{"formula": "AsEuLiS3", "sg": "P2_1/c", "xc": "r2SCAN", "volume magnetization μ0M [T]": 0.63, "P(EF) [%]": 80}
{"formula": "GeY", "sg": "Cmcm", "xc": "r2SCAN", "stiffness coefficient c11 [GPa]": 150, "stiffness coefficient c12 [GPa]": 53.4, "stiffness coefficient c13 [GPa]": 59.4, "stiffness coefficient c22 [GPa]": 128, "stiffness coefficient c23 [GPa]": 48.2, "stiffness coefficient c33 [GPa]": 145}
{"formula": "1T-S2Zr", "case": "sulfur-site vacancy, in the growth limit that most favours this defect", "xc": "r²SCAN+rVV10 with HSE06 band edges", "remark": "further charges may be stable", "formation energy in the +2 charge state with the Fermi level at the valence band maximum [eV]": -0.68}
{"formula": "B2GaInP4", "sg": "C2", "case": "ordered C2 structure", "xc": "WC", "remark": "doubtful: the gap is so narrow that the bands may be crossed or inverted", "calculated Eg [eV]": 0.12}